Simulation summary

Ni₂Sc₃Ge₄ (#12)
functional: r²SCAN
interband part of Im ε(ω) at a photon energy of 0.5 eV: 46
interband part of Im ε(ω) at a photon energy of 0.75 eV: 32
interband part of Im ε(ω) at a photon energy of 1 eV: 25
interband part of Im ε(ω) at a photon energy of 1.25 eV: 24
interband part of Im ε(ω) at a photon energy of 1.5 eV: 22
interband part of Im ε(ω) at a photon energy of 2 eV: 18

Na₃AsS₃ (#198), point defect Na_As
functional: r2SCAN with HSE06 band edges
zero-phonon line for electron capture in charge state -1: 1.39 eV
relaxation energy for electron capture in charge state -1: 0.76 eV
avg. phonon energy (e⁻ capture at q = -1): 24 meV
lower limit of the Huang-Rhys parameter for electron capture at q = -1: 30.9
classical ΔEb for nonradiative electron capture at charge -1: 0.13 eV
free-to-bound emission peak (radiative electron capture, initial q = -1): 0.64 eV

CaLuCuSe2S (Cmcm)
functional: r²SCAN
electron effective mass m*: 0.59 m_0

Al₂Cu₃Zr (#191)
functional: r²SCAN
V/N: 14.7 Å³ per atom

BeHg₂Te₃ (#36), point defect Te_Hg
functional: r2SCAN+rVV10 with HSE06 band edges
remark: further charges may be stable
PL FWHM (300 K, hole capture, initial charge -2): 0.29 eV

Sn₂CaS₃ (#139)
functional: r2SCAN shifted to the HSE06 gap
refractive index for 589 nm light polarised normal to the c axis: 4.64
c-axis refractive index at 589 nm: 4.14

Gd₂Si₂O₇(001) slab (#2), O-terminated, with 2 O beneath, from the bulk band edges
functional: HSE06
CBM depth below vacuum: 1.96 eV

BiBa₆P₃ (#11)
functional: r2SCAN+rVV10
density ρ: 4.66 g/cm3
decomposition energy ΔEd (compound minus competing phases): 18 meV per atom
atomization energy per atom: 3.88 eV per atom

SnMg₅Ca₆ (#65)
functional: r²SCAN
Ca 3d partial density of states at the Fermi level per eV per Ca atom: 0.64
Sn 5s partial density of states at the Fermi level per eV per Sn atom: 0.019
Sn 5p partial density of states at the Fermi level per eV per Sn atom: 0.29

TiO₂ (101) (I4₁/amd) covered by rhombohedral YOF (0001)
functional: r2SCAN+rVV10
ideal work of separation: 0.630 J/m2
minimum distance across the interface d_min: 2.02 angstrom
interfacial dipole shift: -0.941 eV

CaYPd2 (P4/mmm)
functional: r²SCAN
Ca 3d partial density of states at the Fermi level per eV per Ca atom: 0.31
Y 4d partial density of states at the Fermi level per eV per Y atom: 0.75
Pd 4d partial density of states at the Fermi level per eV per Pd atom: 0.12

PdSc₄C₂ (#63)
functional: r²SCAN
ΔEf: -0.63 eV per atom

MnCdS₂ (#25)
functional: MACE-MPA-0 (machine-learned potential)
remark: not the ground state
lowest optical phonon frequency at Γ (imaginary shown as negative): 33.73 cm^-1

UAc₂Ca₃As₆ (#12)
functional: r2SCAN+rVV10
energy above the convex hull: 84 meV per atom
atomization energy per atom: 4.61 eV per atom
density ρ: 6.21 g/cm3
ΔEf with SOC: -1.402 eV per atom

In0.5Al0.5As/In0.5Ga0.5As on In0.5Al0.5As(001)
functional: HSE06 with spin–orbit coupling
barrier height for electrons going from In₀.₅Al₀.₅As to In₀.₅Ga₀.₅As: -0.499 eV
barrier height for holes going from In₀.₅Al₀.₅As to In₀.₅Ga₀.₅As: -0.277 eV
calculated bandgap of In₀.₅Al₀.₅As: 1.44 eV
calculated bandgap of In₀.₅Ga₀.₅As: 0.668 eV

Zn₃PdBa (#107)
functional: HSE06
ΔEf: -0.39 eV per atom

In₃Au₂La₃ (#189)
functional: r²SCAN
N(EF) with SOC: 0.60 per eV per atom

Fe₇V₆(10-11) slab (#166), film thickness 3.9 Å
functional: r2SCAN+rVV10
remark: doubtful: it includes the strain energy of another functional's geometry
surface energy per unit area: 2.75 J/m2

Bi₃AuPd₄Sr₂ (#115)
functional: r2SCAN+rVV10
minimum Pd–Bi interatomic distance: 2.66 angstrom
minimum Pd–Au interatomic distance: 2.71 angstrom
minimum Sr–Au interatomic distance: 3.54 angstrom

Ga₄Sc₂Sr (#71)
functional: r²SCAN
calculated Eg: 0.00 eV

Sn₂Ta (#70)
functional: r2SCAN, with independent particles
thin-film extinction coefficient (k) at λ = 193 nm: 2.90
film n at 193 nm: 1.21

AgRhTi₄ (#123)
functional: PBEsol
resistivity ρ at 300 K: 23.9 μΩ-cm

CrHfSi₂C₄ (#156), keeping the HfTaSi₂C₄ lattice
functional: PBEsol
lowest optical phonon frequency at Γ (imaginary shown as negative): 58.48 cm^-1

Ca3Zn9Si2 (Immm)
functional: r²SCAN
electric field gradient (EFG) Vzz at silicon nuclei: 1.92 ×10²¹ V/m²
silicon electric field gradient (EFG) asymmetry parameter: 0.08